Computed values

Crystal & Space group & Functional & Result \\
\hline
hexagonal CuCaPH & P6$_3$mc & MS0 & cell volume V 126.1 Å³; number of atoms in the cell 8 \\
cubic Al$_4$Ir$_3$Ni$_4$Si$_4$ & P$\bar{4}$3m & r2SCAN meta-GGA & unit-cell volume 192.2 Å³; number of formula units Z 1 \\
monoclinic Hf$_5$YN$_4$ & C2/m & r2SCAN meta-GGA & unit cell volume (20 atoms) 290.4 Å³ \\
tetragonal Sn$_2$Ba$_2$Te & I4/mmm & r2SCAN meta-GGA & cell volume 770.4 Å³; number of atoms in the cell 20 \\
monoclinic Bi$_6$NiBr & Cm & r²SCAN+rVV10 & unit cell volume (32 atoms) 1008 Å³ \\
triclinic Zr$_{48}$Si$_{15}$As & P1 & r2SCAN meta-GGA & unit cell volume 1324 Å³; number of formula units Z 1 \\
tetragonal W$_2$Nb$_3$Ba$_3$O$_{15}$ & P4/m & optB86b-vdW & volume of the unit cell (46 atoms) 628.8 Å³ \\
rhombohedral AuIrTh$_2$ & R$\bar{3}$m & r2SCAN meta-GGA & volume of the conventional unit cell (hexagonal axes) 321.6 Å³; number of formula units Z 3 \\
cubic Ir$_7$Mn & Fm$\bar{3}$m & r2SCAN meta-GGA & volume of the unit cell (32 atoms) 451.5 Å³ \\
orthorhombic Au$_4$PdY & Cmcm & SG4 & cell volume V 430.5 Å³; number of formula units Z 4; volume per atom 17.94 Å³ \\
cubic SrNaAs & F$\bar{4}$3m & DFT (PBEsol) & volume of the conventional unit cell 364.0 Å³; number of formula units Z 4 \\
cubic SnBaO$_3$ & - & MACE-MPA-0 (machine-learned potential) & cell volume V 73.24 Å³; number of formula units Z 1 \\
monoclinic ZrS$_2$ & C2/m & r2SCAN meta-GGA & unit-cell volume (18 atoms) 417.0 Å³ \\
tetragonal Cd$_3$P$_2$ & - & r²SCAN0 & volume of the unit cell (40 atoms) 944.0 Å³ \\
orthorhombic NiCu$_2$ & Cmcm & MACE-MPA-0 (machine-learned potential) & unit cell volume (12 atoms) 139.1 Å³; volume per atom 11.59 Å³ \\
orthorhombic IrZrP & Pnma & PET-OMat-S (machine-learned potential) & volume of the conventional unit cell (12 atoms) 186.8 Å³; volume per atom 15.56 Å³ \\